Simulation summary

| Compound | Symmetry | Method | Unit cell volume [Å³] | Number of atoms in the cell |
|---|---|---|---|---|
| cubic GdYbCd2 | Fm-3m, No. 225 | r2SCAN | 423.5 | 16 |